compound; symmetry; theory; result
α-CdO4S; -; GGA-PBEsol; "unit cell volume 147.2 Å³; number of formula units Z 2"
Ag9Al5Ga; R3; r²SCAN+rVV10; "unit cell volume (hexagonal axes) 797.7 Å³; number of formula units Z 3"
C15 Ir2Nd; -; rMS-RPBEl; unit cell volume (Z = 8) 433.6 Å³
In2N4ScY; Pmm2; optB88-vdW; "unit cell volume (Z = 1) 105.8 Å³; volume per atom 13.23 Å³"
BrFRa; P4/nmm; r²SCAN+rVV10; "unit cell volume 161.8 Å³; number of formula units Z 2"
PtGe; P213; MACE-MPA-0 (machine-learned potential); "unit cell volume 132.7 Å³; number of atoms in the cell 8; volume per atom 16.59 Å³"
CdMgS3Zn; P3m1; MACE-MPA-0 (machine-learned potential); "unit cell volume 139.1 Å³; number of atoms in the cell 6"
BeCdSeTe; R3m; GGA-PBEsol; "unit cell volume (hexagonal axes) 244.0 Å³; number of atoms in the cell 12; volume per atom 20.34 Å³"
AlCoSi; I4/mmm; r²SCAN; "unit cell volume (Z = 4) 161.9 Å³; volume per atom 13.49 Å³"
CoMoP5Pd3; P2_1; r²SCAN+rVV10; "unit cell volume 1186 Å³; number of atoms in the cell 80; volume per atom 14.82 Å³"
BaPtTe2; Cmcm; optB86b-vdW; unit cell volume (16 atoms) 527.8 Å³
Ag2MgSe3SnTe; Cm; r²SCAN; "unit cell volume 461.0 Å³; number of atoms in the cell 16"
FeIr3Nb2; Cmmm; r²SCAN; "unit cell volume (Z = 2) 178.7 Å³; volume per atom 14.89 Å³"
La2Sn2Zr; Immm; SevenNet-l3i5 (machine-learned potential); "unit cell volume 309.9 Å³; number of formula units Z 2; volume per atom 30.99 Å³"
Pb2CdSeTe2; Imm2; GGA-PBEsol; "unit cell volume (12 atoms) 354.2 Å³; volume per atom 29.52 Å³"
Cs5GdO3Te; Cm; GGA-PBE; "unit cell volume 774.2 Å³; number of atoms in the cell 20; volume per atom 38.71 Å³"